| Formula | Space group | Theory | Result |
|---|---|---|---|
| Ni3ZnB | P63/mmc, #194 | DFT-r2SCAN | imaginary part of the dielectric constant due to interband transitions at 3 eV 9.3; imaginary part of the dielectric constant due to interband transitions at 5 eV 7.8 |
| ordered PdGa$_{0.75}$Al$_{0.25}$ | #146 | DFT-r2SCAN | imaginary part of the dielectric constant due to interband transitions at 3 eV 12; imaginary part of the dielectric constant due to interband transitions at 5 eV 6.3 |
| BaAg6Sn2 | P4/mmm | DFT-r2SCAN | imaginary part of the dielectric constant due to interband transitions at 3 eV 8.7; imaginary part of the dielectric constant due to interband transitions at 5 eV 4.4 |
| LaYTe$_2$ | #160 | r2SCAN+rVV10 | imaginary part of the dielectric constant due to interband transitions at 3 eV 4.1; imaginary part of the dielectric constant due to interband transitions at 5 eV 8.8 |
| Mg$_2$Au$_2$Al | #127 | DFT-r2SCAN | imaginary part of the dielectric constant due to interband transitions at 3 eV 3.7; imaginary part of the dielectric constant due to interband transitions at 5 eV 2.9 |
| Ca$_4$MgGa$_2$ | #166 | DFT-r2SCAN | imaginary part of the dielectric constant due to interband transitions at 3 eV 8.5; imaginary part of the dielectric constant due to interband transitions at 5 eV 3.1 |
| ZrTi$_2$Fe | #123 | DFT-r2SCAN | imaginary part of the dielectric constant due to interband transitions at 0.5 eV 62; imaginary part of the dielectric constant due to interband transitions at 0.75 eV 49; imaginary part of the dielectric constant due to interband transitions at 1 eV 35; imaginary part of the dielectric constant due to interband transitions at 1.25 eV 38; imaginary part of the dielectric constant due to interband transitions at 1.5 eV 31; imaginary part of the dielectric constant due to interband transitions at 2 eV 24 |
| Sc$_6$NiSb$_2$ | #189 | DFT-r2SCAN | imaginary part of the dielectric constant due to interband transitions at 3 eV 11; imaginary part of the dielectric constant due to interband transitions at 5 eV 7.8 |
| NiPt$_2$ | #63 | DFT-r2SCAN | imaginary part of the dielectric constant due to interband transitions at 3 eV 13; imaginary part of the dielectric constant due to interband transitions at 5 eV 5.2 |
| IrIn$_6$Bi$_2$ | #38 | r2SCAN+rVV10 | imaginary part of the dielectric constant due to interband transitions at 3 eV 16; imaginary part of the dielectric constant due to interband transitions at 5 eV 5.1 |
| Sc$_7$C$_5$ | #12 | DFT-r2SCAN | imaginary part of the dielectric constant due to interband transitions at 3 eV 11; imaginary part of the dielectric constant due to interband transitions at 5 eV 7.5 |
| Tm$_3$Sb | #86 | r2SCAN+rVV10 | imaginary part of the dielectric constant due to interband transitions at 0.5 eV 57; imaginary part of the dielectric constant due to interband transitions at 0.75 eV 39; imaginary part of the dielectric constant due to interband transitions at 1 eV 26; imaginary part of the dielectric constant due to interband transitions at 1.25 eV 20; imaginary part of the dielectric constant due to interband transitions at 1.5 eV 18; imaginary part of the dielectric constant due to interband transitions at 2 eV 13 |
| FeAl6 | Cmcm | DFT-r2SCAN | imaginary part of the dielectric constant due to interband transitions at 0.5 eV 68; imaginary part of the dielectric constant due to interband transitions at 0.75 eV 37; imaginary part of the dielectric constant due to interband transitions at 1 eV 34; imaginary part of the dielectric constant due to interband transitions at 1.25 eV 38; imaginary part of the dielectric constant due to interband transitions at 1.5 eV 46; imaginary part of the dielectric constant due to interband transitions at 2 eV 39 |
| Zr$_2$TiNb | #225 | DFT-r2SCAN | imaginary part of the dielectric constant due to interband transitions at 0.5 eV 42; imaginary part of the dielectric constant due to interband transitions at 0.75 eV 56; imaginary part of the dielectric constant due to interband transitions at 1 eV 42; imaginary part of the dielectric constant due to interband transitions at 1.25 eV 25; imaginary part of the dielectric constant due to interband transitions at 1.5 eV 18; imaginary part of the dielectric constant due to interband transitions at 2 eV 12 |
| Ni$_9$GaAs$_2$ | #123 | DFT-r2SCAN | imaginary part of the dielectric constant due to interband transitions at 0.5 eV 39; imaginary part of the dielectric constant due to interband transitions at 0.75 eV 34; imaginary part of the dielectric constant due to interband transitions at 1 eV 50; imaginary part of the dielectric constant due to interband transitions at 1.25 eV 72; imaginary part of the dielectric constant due to interband transitions at 1.5 eV 60; imaginary part of the dielectric constant due to interband transitions at 2 eV 25 |
| SrCa$_2$Ag$_2$Al$_7$ | #166 | DFT-r2SCAN | imaginary part of the dielectric constant due to interband transitions at 3 eV 12; imaginary part of the dielectric constant due to interband transitions at 5 eV 4.4 |